formula & symmetry & case & functional & remark & result \\
\hline
Ba7SrTi8O24 & I4mm & electrons & HSE06 + SOC & - & maximum power factor divided by relaxation time at 300 K 9.1 ×10¹⁰ W/(m K² s); maximum power factor divided by relaxation time at 600 K 23 ×10¹⁰ W/(m K² s); maximum power factor divided by relaxation time at 900 K 37 ×10¹⁰ W/(m K² s) \\
monoclinic InSe & C2/m & electrons & r2SCAN + SOC & - & maximum power factor divided by relaxation time at 300 K 21 ×10¹⁰ W/(m K² s); maximum power factor divided by relaxation time at 600 K 63 ×10¹⁰ W/(m K² s); maximum power factor divided by relaxation time at 900 K 110 ×10¹⁰ W/(m K² s) \\
Cs2ZrSe3 & Cmcm & holes & r2SCAN + SOC & - & maximum power factor divided by relaxation time at 300 K 16 ×10¹⁰ W/(m K² s); maximum power factor divided by relaxation time at 600 K 31 ×10¹⁰ W/(m K² s); maximum power factor divided by relaxation time at 900 K 40 ×10¹⁰ W/(m K² s) \\
Ag2BeSiTe4 & I-4 & hole transport & r2SCAN + SOC & - & (PF/τ)_max (300 K, abs(S) ≥ 100 μV/K) 4.5 ×10¹⁰ W/(m K² s); (PF/τ)_max (600 K, abs(S) ≥ 100 μV/K) 23 ×10¹⁰ W/(m K² s) \\
cubic Bi$_2$Pd$_3$S$_2$ & #199 & hole transport & r2SCAN + SOC & The undoped crystal's own electrons and holes change the coefficient by 10 μV/K or more up to 10²¹ per cm³ at 300 K, up to 10²¹ at 600 K and up to 10²¹ at 900 K, and the second set's often at heavier doping and lower temperature too. Those values, of which some even have their sign reversed, hang on the overlap, and on giving electrons and holes the same relaxation time. r2SCAN can close a real gap & maximum power factor divided by relaxation time at 300 K 0.0029 ×10¹⁰ W/(m K² s); maximum power factor divided by relaxation time at 600 K 0.0059 ×10¹⁰ W/(m K² s) \\
orthorhombic TiGeO$_4$ & #65 & mobile electrons & r2SCAN + SOC & - & (PF/τ)_max (600 K, abs(S) ≥ 100 μV/K) 10 ×10¹⁰ W/(m K² s) \\
AgZn2InS4 & I-42m & holes & HSE06 + SOC & - & maximum power factor divided by relaxation time at 300 K 16 ×10¹⁰ W/(m K² s); maximum power factor divided by relaxation time at 600 K 49 ×10¹⁰ W/(m K² s); maximum power factor divided by relaxation time at 900 K 76 ×10¹⁰ W/(m K² s) \\
rhombohedral BTe & #166 & hole transport & r2SCAN + SOC & - & (PF/τ)_max (300 K, abs(S) ≥ 100 μV/K) 5.7 ×10¹⁰ W/(m K² s) \\
α-tantalum oxyphosphate & - & mobile electrons & r2SCAN + SOC & - & maximum power factor divided by relaxation time at 300 K 19 ×10¹⁰ W/(m K² s); maximum power factor divided by relaxation time at 600 K 43 ×10¹⁰ W/(m K² s); maximum power factor divided by relaxation time at 900 K 58 ×10¹⁰ W/(m K² s) \\
double perovskite YBa$_2$SbO$_6$ & #225 & mobile electrons & HSE06 + SOC & - & (PF/τ)_max (300 K, abs(S) ≥ 100 μV/K) 2.6 ×10¹⁰ W/(m K² s); (PF/τ)_max (600 K, abs(S) ≥ 100 μV/K) 20 ×10¹⁰ W/(m K² s) \\
sulfoapatite Ba$_{10}$P$_6$O$_{24}$S & - & hole transport & r2SCAN + SOC & The holes are so heavy that they may hop rather than move in bands, which the calculation assumes & maximum power factor divided by relaxation time at 300 K 2.2 ×10¹⁰ W/(m K² s); maximum power factor divided by relaxation time at 600 K 1.4 ×10¹⁰ W/(m K² s); maximum power factor divided by relaxation time at 900 K 0.95 ×10¹⁰ W/(m K² s) \\
orthorhombic SnTl$_2$O$_3$ & #62 & hole transport & HSE06 + SOC & - & maximum power factor divided by relaxation time at 300 K 17 ×10¹⁰ W/(m K² s); maximum power factor divided by relaxation time at 600 K 26 ×10¹⁰ W/(m K² s); maximum power factor divided by relaxation time at 900 K 32 ×10¹⁰ W/(m K² s) \\
rhombohedral HgMg$_4$S$_5$ & #160 & mobile electrons & r2SCAN + SOC & - & maximum power factor divided by relaxation time at 300 K 2.5 ×10¹⁰ W/(m K² s); maximum power factor divided by relaxation time at 600 K 5.7 ×10¹⁰ W/(m K² s); maximum power factor divided by relaxation time at 900 K 8.5 ×10¹⁰ W/(m K² s) \\
monoclinic Sn$_2$HfF$_8$ & #12 & mobile electrons & r2SCAN + SOC & - & maximum power factor divided by relaxation time at 300 K 19 ×10¹⁰ W/(m K² s); maximum power factor divided by relaxation time at 600 K 33 ×10¹⁰ W/(m K² s); maximum power factor divided by relaxation time at 900 K 41 ×10¹⁰ W/(m K² s) \\
BiAl2Se4 & P4/nnc & electrons & r2SCAN + SOC & - & maximum power factor divided by relaxation time at 300 K 6.8 ×10¹⁰ W/(m K² s); maximum power factor divided by relaxation time at 600 K 7.2 ×10¹⁰ W/(m K² s); maximum power factor divided by relaxation time at 900 K 6.0 ×10¹⁰ W/(m K² s) \\
Cu2MgSiTe4 & I-42m & holes & HSE06 + SOC & - & (PF/τ)_max (600 K, abs(S) ≥ 100 μV/K) 18 ×10¹⁰ W/(m K² s); (PF/τ)_max (900 K, abs(S) ≥ 100 μV/K) 37 ×10¹⁰ W/(m K² s) \\
rhombohedral ZnHfPN & #166 & mobile electrons & HSE06 + SOC & - & maximum power factor divided by relaxation time at 300 K 14 ×10¹⁰ W/(m K² s); maximum power factor divided by relaxation time at 600 K 29 ×10¹⁰ W/(m K² s); maximum power factor divided by relaxation time at 900 K 42 ×10¹⁰ W/(m K² s) \\
CdZnTe2 & I-42d & electrons & r2SCAN + SOC & - & maximum power factor divided by relaxation time at 300 K 1.2 ×10¹⁰ W/(m K² s); maximum power factor divided by relaxation time at 600 K 3.3 ×10¹⁰ W/(m K² s); maximum power factor divided by relaxation time at 900 K 8.0 ×10¹⁰ W/(m K² s) \\
tetragonal InRh$_2$Ta$_2$Sb & #122 & mobile electrons & HSE06 + SOC & - & maximum power factor divided by relaxation time at 300 K 7.5 ×10¹⁰ W/(m K² s); maximum power factor divided by relaxation time at 600 K 19 ×10¹⁰ W/(m K² s); maximum power factor divided by relaxation time at 900 K 33 ×10¹⁰ W/(m K² s) \\
ThTa2O7 & C2/m & holes & r2SCAN + SOC & - & maximum power factor divided by relaxation time at 300 K 12 ×10¹⁰ W/(m K² s); maximum power factor divided by relaxation time at 600 K 17 ×10¹⁰ W/(m K² s); maximum power factor divided by relaxation time at 900 K 18 ×10¹⁰ W/(m K² s) \\
tetragonal Sn$_2$CdMgP$_4$ & #82 & hole transport & r2SCAN + SOC & - & (PF/τ)_max (300 K, abs(S) ≥ 100 μV/K) 16 ×10¹⁰ W/(m K² s) \\
trigonal GaInAg$_2$O$_4$ & #164 & hole transport & r2SCAN + SOC & The undoped crystal's own electrons and holes change the coefficient by 10 μV/K or more up to 10¹⁸ per cm³ at 600 K and up to 10¹⁹ at 900 K, and the second set's often at heavier doping and lower temperature too. Those values, of which some even have their sign reversed, hang on the gap, and on giving electrons and holes the same relaxation time. r2SCAN usually makes a gap too narrow. HSE06 gives these bands a gap of 1.74 eV & maximum power factor divided by relaxation time at 300 K 47 ×10¹⁰ W/(m K² s); maximum power factor divided by relaxation time at 600 K 79 ×10¹⁰ W/(m K² s); maximum power factor divided by relaxation time at 900 K 99 ×10¹⁰ W/(m K² s) \\
triclinic WCaSrBaO$_6$ & #2 & hole transport & HSE06 + SOC & The holes are so heavy that they may hop rather than move in bands, which the calculation assumes & maximum power factor divided by relaxation time at 300 K 16 ×10¹⁰ W/(m K² s); maximum power factor divided by relaxation time at 600 K 18 ×10¹⁰ W/(m K² s); maximum power factor divided by relaxation time at 900 K 19 ×10¹⁰ W/(m K² s) \\
scheelite-type HfSiO4 & I41/a & electrons & HSE06 + SOC & - & maximum power factor divided by relaxation time at 300 K 21 ×10¹⁰ W/(m K² s); maximum power factor divided by relaxation time at 600 K 24 ×10¹⁰ W/(m K² s); maximum power factor divided by relaxation time at 900 K 24 ×10¹⁰ W/(m K² s) \\
monoclinic TiHfS$_4$ & #10 & mobile electrons & HSE06 + SOC & - & (PF/τ)_max (300 K, abs(S) ≥ 100 μV/K) 19 ×10¹⁰ W/(m K² s) \\
2H-MoSe2 & P63/mmc & electrons & r2SCAN + SOC & The undoped crystal's own electrons and holes change the coefficient by 10 μV/K or more up to 10¹⁸ per cm³ at 900 K, and the second set's often at heavier doping and lower temperature too. Those values hang on the gap, and on giving electrons and holes the same relaxation time. r2SCAN usually makes a gap too narrow. HSE06 gives these bands a gap of 1.37 eV & (PF/τ)_max (300 K, abs(S) ≥ 100 μV/K) 23 ×10¹⁰ W/(m K² s) \\
monoclinic Al$_4$CdO$_7$ & #15 & mobile electrons & r2SCAN + SOC & - & maximum power factor divided by relaxation time at 300 K 2.7 ×10¹⁰ W/(m K² s); maximum power factor divided by relaxation time at 600 K 7.5 ×10¹⁰ W/(m K² s); maximum power factor divided by relaxation time at 900 K 13 ×10¹⁰ W/(m K² s) \\
orthorhombic Al$_5$O$_3$N$_3$ & #25 & hole transport & HSE06 + SOC & - & maximum power factor divided by relaxation time at 300 K 18 ×10¹⁰ W/(m K² s); maximum power factor divided by relaxation time at 600 K 24 ×10¹⁰ W/(m K² s); maximum power factor divided by relaxation time at 900 K 28 ×10¹⁰ W/(m K² s) \\
orthorhombic In$_2$Sr$_3$P$_4$ & #58 & hole transport & r2SCAN + SOC & The undoped crystal's own electrons and holes change the coefficient by 10 μV/K or more up to 10¹⁸ per cm³ at 900 K, and the second set's often at heavier doping and lower temperature too. Those values hang on the gap, and on giving electrons and holes the same relaxation time. r2SCAN usually makes a gap too narrow. HSE06 gives these bands a gap of 1.33 eV & (PF/τ)_max (300 K, abs(S) ≥ 100 μV/K) 6.0 ×10¹⁰ W/(m K² s) \\
orthorhombic rubidium tetrachlorogallate & #62 & hole transport & r2SCAN + SOC & The holes are so heavy that they may hop rather than move in bands, which the calculation assumes & maximum power factor divided by relaxation time at 300 K 8.5 ×10¹⁰ W/(m K² s); maximum power factor divided by relaxation time at 600 K 10 ×10¹⁰ W/(m K² s); maximum power factor divided by relaxation time at 900 K 10 ×10¹⁰ W/(m K² s) \\
YBiO4 & P2/c & holes & HSE06 + SOC & - & maximum power factor divided by relaxation time at 300 K 8.8 ×10¹⁰ W/(m K² s); maximum power factor divided by relaxation time at 600 K 17 ×10¹⁰ W/(m K² s); maximum power factor divided by relaxation time at 900 K 26 ×10¹⁰ W/(m K² s) \\
SrMgSi & Pnma & electrons & HSE06 + SOC & - & (PF/τ)_max (300 K, abs(S) ≥ 100 μV/K) 4.8 ×10¹⁰ W/(m K² s); (PF/τ)_max (600 K, abs(S) ≥ 100 μV/K) 36 ×10¹⁰ W/(m K² s) \\